Simulation summary

Formula, Symmetry, Theory, Remark, Total magnetic moment per formula unit [μB]
Ac2ThSnS3, "Cc, #9", r²SCAN+rVV10, -, 0.00
Tb3Ni4Cd2, "Immm, #71", r2SCAN, 4f moments left out, 0.00
W2Ru5B3, "Cmc21, #36", r2SCAN, -, 0.00
FeZnTi2O6, "R3, #146", PBEsol, another spin order may be lower, 4.0
Ti2MnZnAl4, "P4/mmm, #123", PBEsol, -, 0.00
Pb2CuO2Cl2, "I4/mmm, #139", r²SCAN+rVV10, -, 0.00
Ca2FeSbO6, "P21/m, #11", r²SCAN+U, -, 0.00
CsCl-type ScPt, -, r2SCAN, -, 0.00